First-principles data

trigonal InScCu2O4 in P-3m1, substitutional Mg on the Sc site; r2SCAN with HSE06 band edges (remark: further charges may be stable); unpaired-spin count for q = 0: 1; unpaired-spin count for q = -1: 0.00
tetragonal Sn2O5S in P-421c, substitutional Mn on the Sn site, 8e Wyckoff site, (x, y, z) = (0.01, 0.16, 0.13); r2SCAN with HSE06 band edges (remark: further charges may be stable); unpaired-spin count for q = +1: 4; unpaired-spin count for q = 0: 5; unpaired-spin count for q = -3: 4
orthorhombic In2Sr3P4 in Pnnm, Sr vacancy, Wyckoff position 4g (0.29, 0.2, 0); r2SCAN+rVV10 with HSE06 band edges (remark: further charges may be stable); unpaired-spin count for q = -1: 1; unpaired-spin count for q = -2: 0.00
Mg3TeO6 in R3, O vacancy, site 9b at 0.05 0.37 0.28; r2SCAN with HSE06 band edges (remark: further charges may be stable); unpaired-spin count for q = +2: 0.00; unpaired-spin count for q = +1: 1; unpaired-spin count for q = 0: 0.00
CdZnS2 in Pna21, interstitial S; r2SCAN with HSE06 band edges; unpaired-spin count for q = +2: 0.00; unpaired-spin count for q = +1: 1; unpaired-spin count for q = 0: 0.00; unpaired-spin count for q = -2: 0.00
orthorhombic Al4CaS7 in Pmn21, Al self-interstitial; r2SCAN with HSE06 band edges (remark: further charges may be stable); unpaired-spin count for q = +3: 0.00; unpaired-spin count for q = +2: 1; unpaired-spin count for q = +1: 0.00; unpaired-spin count for q = -1: 0.00
cubic IrBiS in P213, substitutional As on the S site; r2SCAN with HSE06 band edges; unpaired-spin count for q = 0: 1; unpaired-spin count for q = -1: 0.00
double perovskite TaScBa2O6 in Fm-3m, Ta-on-Sc antisite; r2SCAN with HSE06 band edges; unpaired-spin count for q = +2: 0.00; unpaired-spin count for q = +1: 1
PbUO2(SeO3)2 in Pmc21, N on O's site, site 4c at 0.35 0.35 0.61; r2SCAN with HSE06 band edges; unpaired-spin count for q = +3: 0.00; unpaired-spin count for q = +2: 1; unpaired-spin count for q = +1: 0.00; unpaired-spin count for q = -1: 0.00
tetragonal TaLuO4 in I41/a, substitutional N on the O site; r2SCAN with HSE06 band edges (remark: further charges may be stable); unpaired-spin count for q = +3: 0.00; unpaired-spin count for q = +2: 1; unpaired-spin count for q = -1: 0.00
hexagonal AgLa3SiSe7 in P63, substitutional Al on the Si site; r2SCAN with HSE06 band edges (remark: further charges may be stable); unpaired-spin count for q = 0: 1; unpaired-spin count for q = -1: 0.00
alpha-V2O5 in Pmmn, S on O's site, site 4e at 0.25 0.1 0.49; r2SCAN+rVV10 with HSE06 band edges (remark: further charges may be stable); unpaired-spin count for q = +4: 0.00; unpaired-spin count for q = +3: 1; unpaired-spin count for q = 0: 0.00
enargite-type Cu3SbS4, Sb self-interstitial; r2SCAN with HSE06 band edges (remark: further charges may be stable); unpaired-spin count for q = +2: 1; unpaired-spin count for q = +1: 0.00
MgGa2SiAs4 in I-42m, Li on Mg's site; r2SCAN with HSE06 band edges (remark: further charges may be stable); unpaired-spin count for q = 0: 1; unpaired-spin count for q = -1: 0.00
orthorhombic AlSr3As3 in Cmce, substitutional Mg on the Al site; r2SCAN+rVV10 with HSE06 band edges (remark: further charges may be stable); unpaired-spin count for q = 0: 1; unpaired-spin count for q = -1: 0.00
tetragonal CaLi2GeO4 in I-42m, Li-on-Ge antisite; r2SCAN with HSE06 band edges; unpaired-spin count for q = +3: 0.00; unpaired-spin count for q = +2: 1; unpaired-spin count for q = 0: 1; unpaired-spin count for q = -1: 0.00; unpaired-spin count for q = -2: 1; unpaired-spin count for q = -3: 0.00
monoclinic Bi2Sr2O5 in P21/m, substitutional N on the O site, 2e Wyckoff site, (x, y, z) = (0.52, 0.25, 0.75); r2SCAN with HSE06 band edges; unpaired-spin count for q = +3: 2; unpaired-spin count for q = +2: 1; unpaired-spin count for q = +1: 0.00; unpaired-spin count for q = 0: 1; unpaired-spin count for q = -1: 0.00
trigonal V2MgAg2BaO8 in P-3, Ag vacancy; r2SCAN with HSE06 band edges (remark: further charges may be stable); unpaired-spin count for q = 0: 1; unpaired-spin count for q = -1: 0.00
orthorhombic Pd3Ta2Se8 in Pbam, substitutional As on the Se site, Wyckoff position 4g (0.03, 0.84, 0); r2SCAN with HSE06 band edges; unpaired-spin count for q = 0: 1; unpaired-spin count for q = -1: 0.00
monoclinic Bi2Si2O7 in C2/m, substitutional F on the O site, Wyckoff 8j, x = 0.25, y = 0.15, z = 0.25; r2SCAN with HSE06 band edges (remark: further charges may be stable); unpaired-spin count for q = +1: 0.00; unpaired-spin count for q = 0: 1
BaMg(CO3)2 in R-3c, O vacancy; r2SCAN with HSE06 band edges; unpaired-spin count for q = +2: 0.00; unpaired-spin count for q = 0: 0.00; unpaired-spin count for q = -1: 1; unpaired-spin count for q = -2: 0.00
tetragonal HfBa2Se2S2 in I4/mmm, Ba vacancy; r2SCAN+rVV10 with HSE06 band edges (remark: further charges may be stable); unpaired-spin count for q = +4: 0.00; unpaired-spin count for q = +3: 1; unpaired-spin count for q = +2: 0.00; unpaired-spin count for q = -2: 0.00
BaPbF6 in R-3, S on F's site; r2SCAN with HSE06 band edges (remark: further charges may be stable); unpaired-spin count for q = +3: 0.00; unpaired-spin count for q = +2: 1; unpaired-spin count for q = +1: 0.00; unpaired-spin count for q = 0: 1; unpaired-spin count for q = -1: 0.00
orthorhombic TiK2O3 in Cmcm, substitutional Cl on the O site, 4c (0, 0.84, 0.25); r2SCAN with HSE06 band edges; unpaired-spin count for q = +1: 0.00; unpaired-spin count for q = 0: 1; unpaired-spin count for q = -1: 0.00